[DFT (r2SCAN)] Pd2PtBi2 (R-3m): absorptive part of the interband relative permittivity at 3 eV = 12, absorptive part of the interband relative permittivity at 5 eV = 6.8
[r²SCAN+rVV10] defect chalcopyrite In2HgTe4: mean phonon frequency ⟨ω⟩ for Hg atoms = 60 1/cm, mean phonon frequency ⟨ω⟩ for In atoms = 115 1/cm, mean phonon frequency ⟨ω⟩ for Te atoms = 103 1/cm
[DFT (r2SCAN)] TiHfZnMgN4 (No. 10) (remark: doubtful): me* = 0.55 m₀
[HSE06 with spin–orbit coupling] TiLaGe3 (No. 194), free holes: 600 K Seebeck coefficient when doped to 1e+18 carriers per cubic centimeter = -14 μV K⁻¹, 600 K Seebeck coefficient when doped to 1e+19 carriers per cubic centimeter = -13 μV K⁻¹, 600 K Seebeck coefficient when doped to 1e+20 carriers per cubic centimeter = -13 μV K⁻¹, 600 K Seebeck coefficient when doped to 1e+21 carriers per cubic centimeter = -4 μV K⁻¹